DFT results

| formula | space group | method | result |
|---|---|---|---|
| EuTl₂ | P6₃/mmc, no. 194 | DFT-r2SCAN | cell volume 180.7 Å³; number of formula units Z 2; volume per atom 30.11 Å³ |
| Cu₃NPd | Pm3̄m, no. 221 | DFT-PBEsol | cell volume 55.91 Å³; number of atoms in the cell 5 |
| CsNi₂Se₂ | I4/mmm, no. 139 | r²SCAN+rVV10 | cell volume (Z = 2) 221.2 Å³; volume per atom 22.12 Å³ |
| B₈InSbSc₃Ta₂ | P3m1, no. 156 | DFT-r2SCAN | cell volume 183.0 Å³; number of atoms in the cell 15; volume per atom 12.20 Å³ |